| Compound | Symmetry | System | Method | Remark | Result |
|---|---|---|---|---|---|
| Al12MgY4 | Im-3m, no. 229 | - | DFT-r2SCAN | - | interband part of Im ε(ω) at a photon energy of 0.5 eV 104; interband part of Im ε(ω) at a photon energy of 0.75 eV 47; interband part of Im ε(ω) at a photon energy of 1 eV 47; interband part of Im ε(ω) at a photon energy of 1.25 eV 45; interband part of Im ε(ω) at a photon energy of 1.5 eV 42; interband part of Im ε(ω) at a photon energy of 2 eV 28 |
| Cu6MnGe2 | C2/m, no. 12 | - | DFT-r2SCAN | - | formation energy from the elements 0.04 eV atom⁻¹ |
| Au4Mg7Sr3 | C2/m, no. 12 | - | DFT-r2SCAN | - | interband part of Im ε(ω) at a photon energy of 3 eV 4.4; interband part of Im ε(ω) at a photon energy of 5 eV 3.5 |
| InP6N11 | C2/m, no. 12 | - | DD-r²SCANH with spin-orbit coupling | - | E_g^dir − E_g (DD-r2SCANH) 0.24 eV |
| InSb2S4Cl | C2/m, no. 12 | - | r²SCAN+rVV10 | - | mean force-constant self-term for In 129 N/m; mean force-constant self-term for Sb 116 N/m; mean force-constant self-term for S 112 N/m; mean force-constant self-term for Cl 47 N/m |
| Ti4Ca4GeSi3O20 | P1, no. 1 | - | DFT-r2SCAN | - | ε_∞ 4.15; ionic dielectric constant ε_ion 59.7; refractive index n 2.04; refractive index anisotropy (Δn) 0.204; reflectivity below the band gap 0.117; electronic polarisability 45.6 Å³ per formula unit |
| PuCsF5 | C2/c, no. 15 | - | DFT-HSE06 | - | theoretical E_g 3.75 eV |
| RhYCa2Sr | P4/mmm, no. 123 | - | DFT-r2SCAN | - | zz component of the Sr electric-field-gradient tensor in its principal axis system 1.48 ×10²¹ V/m²; η_Q(Sr) 0.00; unsigned quadrupole coupling constant (QCC) of Sr 10.9 MHz; highest pure quadrupole resonance frequency of strontium 1.82 MHz; zz component of the Ca electric-field-gradient tensor in its principal axis system -4.75 ×10²¹ V/m²; η_Q(Ca) 0.13 |
| WLaN3 | R3c, no. 161 | - | DFT-r2SCAN | - | shear modulus 57.1 GPa; Young's modulus E 155 GPa; Poisson's coefficient ν 0.36; mass per unit volume 9.34 g/cm³; hydrostatic bulk modulus 179 GPa; universal anisotropy index (5G_V/G_R + K_V/K_R − 6) 5.8 |
| MnGeSe3 | R-3, no. 148 | - | DFT-HSE06 | - | theoretical spin-resolved band gap (one channel) 2.19 eV |
| Heusler SnMnPd2 | - | - | r²SCAN, corrected for spin-orbit coupling | - | formation energy from the elements -0.52 eV atom⁻¹ |
| 1L ZrS2/Y(0001) | - | - | r²SCAN+rVV10 | the sheet didn't stay whole | energy per unit area to separate the interface into unrelaxed slabs 3.21 J m⁻²; interlayer distance 1.68 Å; work function Φ of the contact 3.32 eV; vacuum level (VL) shift due to the added sheet 2.15 eV |
| Hf2TaSn | P4/mmm | - | DFT-r2SCAN | - | average Hf Bader charge 0.90 e; average Ta Bader charge -0.62 e; average Sn Bader charge -1.19 e |
| MoAl6Sr4O16 | I-4m2, no. 119 | - | DFT-r2SCAN | - | C11 128 GPa; C12 77.4 GPa; C13 74.2 GPa; C33 138 GPa; C44 58.3 GPa; C66 60.2 GPa |
| Si7P9H3 | P3 | - | TASK | - | theoretical difference between the minimum direct gap and the fundamental gap with the TASK functional 0.07 eV |
| Mn2FeAl | Imm2 | - | DFT-r2SCAN | - | maximum on-site magnetic moment 3.22 μB; μ_0M 0.00 T; abs(P(E_F)) 0.00 %; lowest energy among non-FM spin configurations, referenced to FM -63 meV per magnetic atom |
| HfBaSb2O8 | P-3m1, no. 164 | - | DD-r²SCANH | - | theoretical E_g (direct) 5.682 eV |
| NbSr7Si2N9 | P2_1/m, no. 11 | - | r²SCAN+SOC | - | band gap E_g including spin-orbit coupling (r2SCAN) 2.02 eV |
| rhombohedral Ga2O3(0001) deposited on LaAsTe(100) | - | - | r²SCAN+rVV10 | - | interface separation energy 1.44 J m⁻²; minimum distance across the interface d_min 2.42 Å; dipole-induced potential shift at the interface 1.07 eV |
| HfFeGaH | P4/nmm | double counting: fixed, bands: r2scan, kelvin: 600 | r²SCAN+DMFT at 600 K with a fixed double counting | - | magnetic-ion PDOS normalized to the total DOS at the poorer DMFT gap edge (0 when the gap is absent or determined by a wide band) 0.00 % |
| GaCdON | Pca2_1, no. 29 | - | HSE06+SOC | - | Seebeck coefficient S (undoped, DOS scattering, 900 K) -905 μV/K |
| ZnYPO | R-3m, no. 166 | vanadium atom occupying a zinc lattice site | r²SCAN with HSE06 band edges | - | trap depth E_c − E_t (+2/+1) 2.04 eV; trap level E_t − E_v (+1/0) 0.81 eV; trap depth E_c − E_t (+1/0) 1.24 eV; trap level E_t − E_v (0/−1) 1.46 eV; trap depth E_c − E_t (0/−1) 0.58 eV |
| SnZnBa | P6_3/mmc, no. 194 | - | PBEsol+SOC | - | ħω_p 1.8 eV; r.m.s. band velocity at the Fermi level 0.41 ×10⁶ m/s; N(E_F) for both spins 0.21 per eV per atom; electron–phonon coupling constant λ 0.17; transport EPC parameter 0.20; λ_tr-weighted median phonon energy 10 meV |
| Mo0.125W0.875O3 | P2_1/c, no. 14 | random substitutional alloy | DFT-HSE06 | - | theoretical fundamental gap including spin–orbit effects 2.81 eV; theoretical band-gap bowing 0.31 eV; E_g bowing b including spin-orbit effects 0.24 eV |
| Ga6HfSc2 | P6/mmm, no. 191 | - | DFT-r2SCAN | - | per-atom electron population of the occupied Ga(4p) states 2.3; centroid of the occupied Ga 4p PDOS (E_F = 0) -3.98 eV |
| delafossite AgLuO2 | - | - | DFT-r2SCAN | - | heat capacity per unit mass at constant volume and 298 K 0.264 J g⁻¹ K⁻¹ |
| MgSnIn4S8 | R3m | - | HISS | - | density of states N(E) averaged over approximately E_F ± 0.4 eV 0.099 states/eV per atom |
| Au3Co3Fe | Cm, no. 8 | - | DFT-r2SCAN | - | average volume per atom 14.2 Å³ per atom |
| ZnBrCl | Cmc2_1, no. 36 | - | r²SCAN+rVV10 | - | per-atom electron population of the occupied Zn(3d) states 10; centroid of the occupied Zn 3d PDOS (E_VBM = 0) -5.28 eV; per-atom electron population of the occupied Br(4p) states 5.6; centroid of the occupied Br 4p PDOS (E_VBM = 0) -1.32 eV; per-atom electron population of the occupied Cl(3p) states 5.7; centroid of the occupied Cl 3p PDOS (E_VBM = 0) -1.96 eV |
| IrNi2Hf3 | Cmmm, no. 65 | - | DFT-r2SCAN | - | average volume per atom 16.4 Å³ per atom |
| ordered In0.5Al0.5Sb | R3m, no. 160 | T = 600 K | r²SCAN+rVV10 | - | phonon thermal conductivity along the a axis 7.5 W m-1 K-1; lattice thermal conductivity along the b axis 7.5 W m-1 K-1; κ_ph ∥ c 5.5 W m-1 K-1 |
| MgHgSe2 | I-42d | - | DFT-PBEsol | - | average volume per atom 27.4 Å³ per atom |